Simulation summary

Calculations on 99Ru Mössbauer spectroscopy of Y$_{6}$Ru$_{5}$In intermetallic [Cmmm] with r2SCAN meta-GGA yield a mean isomer shift against Ru metal of -0.18 mm/s.
With r2SCAN meta-GGA, we obtain for 99Ru Mössbauer spectroscopy of La$_{5}$Ru$_{3}$ intermetallic [P$\bar{1}$] a mean isomer shift against Ru metal of 0.06 mm/s.
With r2SCAN meta-GGA, we obtain for 99Ru Mössbauer spectroscopy of V$_{5}$WRu$_{6}$ intermetallic [P2/m] a mean isomer shift against Ru metal of 0.09 mm/s.
With r2SCAN meta-GGA, we obtain for 99Ru Mössbauer spectroscopy of Hf$_{5}$Ru$_{4}$Zn intermetallic [P4/mmm] a mean isomer shift against Ru metal of -0.07 mm/s.
With r2SCAN meta-GGA, we obtain for 99Ru Mössbauer spectroscopy of neodymium ruthenium germanide (Nd$_{2}$Ru$_{3}$Ge$_{5}$) [Ibam] a mean isomer shift against Ru metal of -0.46 mm/s.